formula & space group & functional & remark & total magnetic moment per formula unit [μ_B] \\
\hline
Pd$_3$Tl$_2$S$_2$ & R$\bar{3}$m, #166 & r2SCAN meta-GGA & - & 0.00 \\
Ti$_2$RuIr$_2$Si$_2$ & I$\bar{4}$2d, #122 & r2SCAN meta-GGA & - & 0.00 \\
BaYZrPdAu & I4/mmm, #139 & r2SCAN meta-GGA & - & 0.00 \\
aluminum oxybromide & Pca2$_1$, #29 & r2SCAN+rVV10 & - & 0.00 \\
NaY$_4$GaS$_4$ & I4/m, #87 & GGA-PBEsol & - & 0.00 \\
lithium tetrafluoroaluminate & P4/mmm, #123 & r2SCAN meta-GGA & - & 0.00 \\
CoRh$_2$Zn & P4/mmm, #123 & GGA-PBEsol & - & 3.04 \\
cubic spinel cadmium chromite & - & r2SCAN meta-GGA & other calculations of this phase find no net moment & 6.00 \\
AgInP$_2$Se$_6$ & P$\bar{3}$1c, #163 & r2SCAN meta-GGA & - & 0.00 \\
CrPt$_3$Se$_8$ & C2/m, #12 & rev-vdW-DF2 & another spin order may be lower & 2.73 \\
CdIrF6 & R-3 & HSE06 hybrid DFT & - & 1.00 \\
AuTaS$_3$ & Cmcm, #63 & r2SCAN meta-GGA & - & 0.00 \\